{"formula": "C₂₈H₄₀Cl₄N₂Nb", "sg": "P1", "xc": "DFT-HSE06", "computed VBM–CBM gap [eV]": 1.46}
{"formula": "Sc₃Pd₂Ni", "sg": "P4/mmm", "xc": "optB88-vdW", "computed VBM–CBM gap [eV]": 0.00}
{"formula": "V₃Sn(111) surface", "sg": "Pm3̄n", "case": "outermost layer a half-occupied layer of V, subsurface Sn", "xc": "DFT-r2SCAN", "magnetization integrated within the sphere around each topmost V atom [μB]": 2.13}
{"formula": "ZrTeSe2", "sg": "Pm", "case": "on the lattice of ZrTeS2", "xc": "HSE06+D3(BJ)", "density of states within about 0.2 eV of the Fermi energy [states/eV per atom]": 0.115}
{"formula": "MoTe", "sg": "Cmcm", "xc": "r2SCAN+rVV10", "net magnetization [μB/atom]": 0.00}
{"formula": "MnAl₂Si", "sg": "P6₃/mmc", "xc": "DFT-r2SCAN", "real part of the dielectric function at 633 nm": 10, "imaginary permittivity ε″ at 633 nm": 9.0}
{"formula": "high-temperature monoclinic BiPO₄", "case": "Tb-on-Bi substitution (Tb_Bi), in the growth that favours it most", "xc": "r2SCAN with HSE06 band edges", "remark": "further charges may be stable", "charge-state 0 formation energy (E_F at the VB maximum) [eV]": 0.47}
{"formula": "PtTe₅", "sg": "Cmmm", "case": "at 1.5 GPa", "xc": "r2SCAN+rVV10", "d_max from Te to its first coordination shell [angstrom]": 3.339, "ΔV/V_0 [%]": -4.271}
{"formula": "hafnon (HfSiO₄)", "case": "negative charge carriers (e⁻)", "xc": "PBEsol on HSE06 bands", "drift mobility along the a axis at room temperature [cm²/(V s)]": 9.1, "μ_drift (∥ c, 300 K) [cm²/(V s)]": 1.2}
{"formula": "Si₃C", "sg": "Imm2", "case": "-4.5% biaxial strain in the (001) plane, other dimensions held", "xc": "CHGNet 0.3.0 (machine-learned potential)", "remark": "without LO-TO splitting", "highest optical phonon frequency at Γ [cm⁻¹]": 872}
{"formula": "Y₁₂Co₃₅PdB₂₄", "sg": "Cmmm", "xc": "DFT-r2SCAN", "remark": "the magnetic order is undecided", "maximum local magnetic moment [μB]": 0.73, "saturation magnetisation μ_0M_s [T]": 0.00, "abs(P(E_F)) [%]": 2, "min(E_non-FM) − E_FM [meV per magnetic atom]": -16.5}
{"formula": "In₃TeCl₇", "sg": "Cm", "xc": "r2SCAN+rVV10 shifted to the HSE06 gap", "direct optical absorption onset E_onset at 1 μm⁻¹ [eV]": 3.20, "computed optical absorption onset relative to E_g [eV]": 0.15, "direct optical absorption onset E_onset at 10 μm⁻¹ [eV]": 3.47, "α_dir(589 nm) [per μm]": 0.00, "ideal PCE at 0.5 μm absorber thickness (direct transitions only) [%]": 3.1}
{"formula": "K₃CeBi₂Se₆", "sg": "C2/m", "xc": "r2SCAN+rVV10", "VBM offset between the two spin channels [eV]": 1.41, "conduction band edge splitting ΔE_c between spin channels [eV]": 0.01}
{"formula": "2H-SiC", "sg": "P63mc", "case": "at 600 K", "xc": "DFT-r2SCAN", "upper cut-off frequency enclosing 50% of the integrated spectral thermal conductivity κ(ω) [cm⁻¹]": 201, "upper cut-off frequency enclosing 90% of the integrated spectral thermal conductivity κ(ω) [cm⁻¹]": 400}
{"formula": "garnet-type Li₃Y₃Te₂O₁₂", "xc": "DFT-HSE06", "computed E_g (direct) [eV]": 5.58, "computed band gap including spin-orbit coupling [eV]": 5.58, "crystal density [g/cm3]": 5.30, "signed distance to the hull of all other phases (positive above) [meV per atom]": -35}
{"formula": "Ge₃Te₂Se", "sg": "P3̄m1", "xc": "r2SCAN+rVV10", "formation enthalpy [eV per atom]": -0.06}
{"formula": "ordered Cd₀.₂Zn₀.₈Te₀.₈Se₀.₂", "sg": "Imm2", "case": "Cd vacancy defect (Vac_Cd)", "xc": "DFT-HSE06", "transition level ε(−1/−2) measured from the VBM [eV]": 0.53, "transition level ε(−1/−2) measured down from the CBM [eV]": 1.50}
{"formula": "BaCu₂SnGe", "sg": "I4mm", "case": "-1.2% biaxial strain in the (001) plane", "xc": "DFT-HSE06", "density of states within about 0.2 eV of the Fermi energy [states/eV per atom]": 0.315, "strain energy [meV per atom]": 1.987, "avg. in-plane stress (+ = tension) [GPa]": -1.285}
{"formula": "BaScS2F", "sg": "P4/mmm", "xc": "DFT-r2SCAN", "mean Bader basin volume V_Bader of Ba [Å3]": 25.9, "mean Bader basin volume V_Bader of Sc [Å3]": 9.5, "mean Bader basin volume V_Bader of S [Å3]": 29.2, "mean Bader basin volume V_Bader of F [Å3]": 14.5}
{"formula": "Li3Sc2Sn3", "sg": "P63/mcm", "xc": "DFT-r2SCAN", "volume [Å³/atom]": 23.3}
{"formula": "Ca₂Pt₃AgGe₄", "sg": "P4̄m2", "xc": "DFT-r2SCAN", "EFG V_zz (Ca) [×10²¹ V/m²]": 0.83, "η_Q(Ca)": 0.60, "magnitude of e²qQ/h at the Ca site [MHz]": 0.817, "highest Ca NQR frequency [MHz]": 0.168, "EFG V_zz (Ag) [×10²¹ V/m²]": 4.13, "η_Q(Ag)": 0.00}
{"formula": "Ir₅B₄", "sg": "P6₃/mmc", "xc": "DFT-r2SCAN", "formation enthalpy [eV per atom]": -0.21}
{"formula": "Hf₃Mn₂Rh", "sg": "P4/mmm", "xc": "r2SCAN with spin–orbit coupling", "local orbital moment on Mn for spin quantisation along the c axis [μB]": 0.023}
{"formula": "Rh₅Pt₆Zn", "sg": "Immm", "xc": "DFT-r2SCAN", "EFG V_zz (Zn) [×10²¹ V/m²]": 0.26, "η_Q(Zn)": 0.19, "magnitude of e²qQ/h at the Zn site [MHz]": 0.769, "highest Zn NQR frequency [MHz]": 0.229}
{"formula": "Mn4O(PO4)2", "sg": "P21/c", "xc": "r2SCAN+U shifted to the HSE06 gap", "direct optical absorption onset E_onset at 1 μm⁻¹ [eV]": 4.70, "computed optical absorption onset relative to E_g [eV]": 0.73, "direct optical absorption onset E_onset at 10 μm⁻¹ [eV]": 5.97, "α_dir(589 nm) [per μm]": 0.00, "ideal PCE at 0.5 μm absorber thickness (direct transitions only) [%]": 0.0}
{"formula": "MnScInTe₃", "sg": "P2₁/m", "xc": "r2SCAN+rVV10", "size of the spin moment per manganese atom with spin-orbit interaction included [μB]": 4.18}
{"formula": "KAu(SO4)2", "sg": "P-1", "xc": "DFT-r2SCAN", "mean Bader basin volume V_Bader of K [Å3]": 20.1, "mean Bader basin volume V_Bader of Au [Å3]": 18.9, "mean Bader basin volume V_Bader of S [Å3]": 3.7, "mean Bader basin volume V_Bader of O [Å3]": 15.4}
{"formula": "Ta₄SnAs₅", "sg": "C2/m", "xc": "r2SCAN+rVV10", "net magnetization [μB/atom]": 0.00}
{"formula": "GaGeS", "sg": "R3̄m", "case": "at 600 K", "xc": "r2SCAN+rVV10", "100 × F_cubic/F_harmonic at classical thermal displacements": 23, "percentage contribution of four-phonon processes to the scattering of heat-carrying phonons": 17, "coherences' conductivity κ_C as a percentage of total lattice thermal conductivity": 2}
{"formula": "Ba₃In₃Al", "sg": "C2/m", "xc": "DFT-r2SCAN", "bulk modulus K [GPa]": 27}
{"formula": "RbTlTcCl₆", "sg": "P3̄1c", "xc": "r2SCAN+rVV10", "magnitude of e²qQ/h at the Cl site [MHz]": 30.4, "highest Cl NQR frequency [MHz]": 15.2}
{"formula": "ordered Mg₀.₂Zn₀.₈Au", "sg": "P4/mmm", "xc": "DFT-r2SCAN", "electronic DOS at the Fermi energy [per eV per atom]": 0.23}